Calculated properties

Li2MgNb2O7 (I4/mmm, no. 139) was studied in SevenNet-l3i5 (machine-learned potential), where its unit cell volume equals 289.2 Å³ and its number of atoms in the cell equals 24. V4AgCuC2 (P-6m2, no. 187) was studied in r²SCAN, where its unit cell volume equals 95.20 Å³, its number of formula units Z equals 1 and its volume per atom equals 11.90 Å³. Within rev-vdW-DF2, W3SeS4Te (Cm) is found to have a unit cell volume of 358.0 Å³ and a number of formula units Z of 2. Within PET-OMAD-S+D3(BJ) (machine-learned potential), RbScS2 (P63/mmc, no. 194) is found to have a cell volume of 179.7 Å³ and a number of atoms in the cell of 8. Within r²SCAN+SOC, CaRh2C2 (Fddd, no. 70) is found to have a volume of the unit cell (40 atoms) of 544.1 Å³. Within PET-OMat-S (machine-learned potential), Pt6AuBi (Fm-3m, no. 225) is found to have a cell volume V (32 atoms) of 542.9 Å³ and a volume per atom of 16.97 Å³. Zr2SeS5 (Pm, no. 6) was studied in r²SCAN+rVV10, where its unit cell volume equals 173.0 Å³, its number of atoms in the cell equals 8 and its volume per atom equals 21.63 Å³. Within PBEsol, PtNi3Al4 (Cmmm) is found to have a cell volume of 198.4 Å³ and a number of formula units Z of 2. Within MACE-MPA-0 (machine-learned potential), Pb3SSeTe (I4mm, no. 107) is found to have a unit cell volume of 377.0 Å³, a number of formula units Z of 2 and a volume per atom of 31.42 Å³. Within LDA, In5GaN6 (P31m, no. 157) is found to have a conventional cell volume (Z = 1) of 172.3 Å³. MgCd3Te4 (P3m1, no. 156) was studied in PBE, where its conventional cell volume (8 atoms) equals 284.1 Å³. Within MS-PBEl, Au2CrO2 (P-3m1, no. 164) is found to have a unit-cell volume of 65.47 Å³, a number of formula units Z of 1 and a volume per atom of 13.09 Å³. Mo3OsIr3 (P63/m, no. 176) was studied in r²SCAN+rVV10, where its volume of the unit cell equals 204.1 Å³ and its number of formula units Z equals 2. Within PBEsol, Ba2MoWO8 (I-4, no. 82) is found to have a unit cell volume of 396.4 Å³ and a number of atoms in the cell of 24. MgZn2WAs4 (I-42m) was studied in SOGGA11, where its conventional cell volume (Z = 2) equals 384.3 Å³. ZrGeSi (Cmcm, no. 63) was studied in r²SCAN, where its volume of the unit cell equals 210.2 Å³ and its number of formula units Z equals 4. Within MACE-MPA-0+D3(BJ) (machine-learned potential), K2TlInO4 (P2/m, no. 10) is found to have a unit cell volume of 122.2 Å³, a number of formula units Z of 1 and a volume per atom of 15.28 Å³. Zn5Se2Te3 (I-4m2) was studied in PET-OMAD-S (machine-learned potential), where its volume of the conventional unit cell (20 atoms) equals 513.8 Å³. SrPdIn4 (Cmcm, no. 63) was studied in LDA, where its unit cell volume equals 558.0 Å³ and its number of formula units Z equals 4. Na3BiO4 (P2/c) was studied in PBE, where its unit cell volume equals 218.6 Å³ and its number of atoms in the cell equals 16. Within r²SCAN+rVV10, Na3Sc3SnSe8 (R-3m, no. 166) is found to have a unit cell volume (hexagonal axes, Z = 3) of 1084 Å³. Within PBEsol, Cd3SeTe2 (I-4m2, no. 119) is found to have a unit-cell volume of 385.7 Å³, a number of formula units Z of 2 and a volume per atom of 32.14 Å³. Within PET-OMat-S (machine-learned potential), YPdHgGe2 (F222, no. 22) is found to have a cell volume (Z = 4) of 404.0 Å³. Within r²SCAN, Co5Pt (Cmmm, no. 65) is found to have a volume of the conventional unit cell of 140.9 Å³ and a number of formula units Z of 2.